Q: What does r2SCAN meta-GGA give for GePO4F (Pnma) (600 K)?
A: The κ-weighted median phonon group velocity for transport along the most conductive direction is 3.3 km/s and the median lifetime of heat-carrying phonons along the direction of highest thermal conductivity is 2.2 ps.